{"compound": "VNi2Ga3", "space_group": "P4/mmm", "method": "HSE", "cell volume (6 atoms) [Å³]": 75.39}
{"compound": "Cs2SrCeI6", "space_group": "C2/m", "method": "r2SCAN+U", "volume of the conventional unit cell (20 atoms) [Å³]": 1027, "volume per atom [Å³]": 51.37}
{"compound": "TiW6", "space_group": "C2/m", "method": "GGA-PBEsol", "conventional cell volume [Å³]": 219.0, "number of atoms in the cell": 14}
{"compound": "HfTa3PbB4", "space_group": "Cmcm", "method": "r²SCAN", "volume of the unit cell (Z = 4) [Å³]": 490.3}